Simulation summary

formula; symmetry; functional; remark; result
orthorhombic Be2Zn2STe3; Pmm2; PET-MAD-S 1.6 (machine-learned potential); -; "unit cell volume 185.5 Å³; number of formula units Z 1; volume per atom 23.19 Å³"
PbHfO3; P21/m; PBEsol; -; cell volume (10 atoms) 148.3 Å³
zircon-type LuPO4; I41/amd; HSE06; -; cell volume V (24 atoms) 277.7 Å³
hexagonal La3RhPdPtSn3; P-6; r2SCAN; -; volume of the unit cell (Z = 1) 213.0 Å³
cubic WAg; Pm-3m; EAM (force field); -; volume of the conventional unit cell (Z = 1) 32.97 Å³
LiNbO3-type PbNiO3; -; r2SCAN+U+rVV10; -; "unit cell volume (hexagonal axes) 351.0 Å³; number of formula units Z 6"
tetragonal FeSn4; P4/mcc; r2SCAN; doubtful; conventional cell volume (Z = 2) 226.6 Å³
CoCl3; C2/m; r2SCAN+rVV10; -; conventional cell volume (16 atoms) 317.0 Å³
monoclinic Au2HgAs2; C2/m; r2SCAN+rVV10; -; "cell volume V 229.8 Å³; number of atoms in the cell 10"
Ag2Pd3Sn2; R3m; HSE06; -; "unit-cell volume (hexagonal axes) 385.6 Å³; number of atoms in the cell 21; volume per atom 18.36 Å³"
orthorhombic Nb2TiN3; Immm; PBEsol; -; "unit-cell volume (12 atoms) 121.3 Å³; volume per atom 10.11 Å³"
B2 YZn; Pm-3m; PET-OMAD-S (machine-learned potential); -; "conventional cell volume 43.65 Å³; number of atoms in the cell 2"
monoclinic AgCuCl4; C2/c; r2SCAN+rVV10; -; "unit cell volume (Z = 4) 553.7 Å³; volume per atom 23.07 Å³"
Ba3NiSb2O9; P63mc; r2SCAN+D3; -; "volume of the conventional unit cell 413.1 Å³; number of formula units Z 2"
trigonal Hf3TaFe8; P3m1; r2SCAN; -; "cell volume V 171.4 Å³; number of atoms in the cell 12"
half-Heusler TmNiSb; -; PBEsol; -; "volume of the unit cell 244.9 Å³; number of atoms in the cell 12; volume per atom 20.41 Å³"
SnBiScTe4; R3m; rev-vdW-DF2; -; unit cell volume (hexagonal axes, 21 atoms) 675.3 Å³
CsCoCl4; P21/c; r2SCAN+U; -; cell volume V (Z = 2) 343.7 Å³
B2 MnPt; Pm-3m; LDA; not the ground state; "conventional cell volume 28.05 Å³; number of formula units Z 1; volume per atom 14.03 Å³"
tetragonal GeSiC2; P-4m2; GFN1-xTB (tight binding); -; "unit-cell volume 47.08 Å³; number of formula units Z 1"
Rb3O4F; I4/mmm; SevenNet-l3i5 (machine-learned potential); -; volume of the unit cell (Z = 2) 348.2 Å³
hexagonal Mn2CuCoGe2; P-6m2; PBE; -; "cell volume V 77.15 Å³; number of atoms in the cell 6"
tetragonal ZrIrZn5; P4/mmm; PET-OMat-S (machine-learned potential); -; unit-cell volume (7 atoms) 120.2 Å³
RbCu2Cl3; Cmcm; r2SCAN+rVV10; -; "unit cell volume 564.7 Å³; number of formula units Z 4; volume per atom 23.53 Å³"
rock-salt KCl; Fm-3m; PBEsol; -; "volume of the conventional unit cell 240.7 Å³; number of atoms in the cell 8"
Cr; Im-3m; SevenNet-l3i5 (machine-learned potential); -; "volume of the unit cell (2 atoms) 23.22 Å³; volume per atom 11.61 Å³"
monoclinic Ge2Bi2Te5; Cm; PBE; -; "unit cell volume 603.7 Å³; number of atoms in the cell 18; volume per atom 33.54 Å³"
tetragonal HfCd; P4/nmm; r2SCAN; -; "conventional cell volume 84.88 Å³; number of formula units Z 2"
TlBa2NbO6; R-3; HSE06; -; "unit cell volume (hexagonal axes) 443.4 Å³; number of formula units Z 3"
tetragonal Zn3InO4; I-42m; LDA; -; cell volume V (16 atoms) 203.3 Å³
orthorhombic Mn2Fe3Si3; Cmcm; r2SCAN; -; "volume of the conventional unit cell (32 atoms) 380.8 Å³; volume per atom 11.90 Å³"
Laves phase KBi2; -; LDA; -; unit cell volume (24 atoms) 811.5 Å³